Simulation summary

DFT (PBEsol) predicts that the indium gallium phosphide In5Ga2P7 (space group No. 119) has a bulk modulus B of 71 GPa.